Simulation summary

crystal & space group & functional & remark & calculated lowest direct band-to-band transition energy minus band gap in DD-RSH-CAM [eV] \\
\hline
2H-tungsten(IV) selenide & - & DD-RSH-CAM with spin-orbit coupling & - & 0.30 \\
monoclinic copper germanium sulphide & Cc, monoclinic & DD-RSH-CAM with spin-orbit coupling & - & 0.00 \\
TmAgS2 & I41md & DD-RSH-CAM & 4f levels left out & 1.22 \\
Ga2O3 & Im-3m & DD-RSH-CAM with spin-orbit coupling & - & 0.00 \\
Zn5SeS4 & I-4m2, tetragonal & DD-RSH-CAM with spin-orbit coupling & - & 0.00 \\
orthorhombic lanthanum gallium oxide & - & DD-RSH-CAM with spin-orbit coupling & - & 0.07 \\
Ca2HfO4 & Pbam, orthorhombic & DD-RSH-CAM with spin-orbit coupling & - & 0.00 \\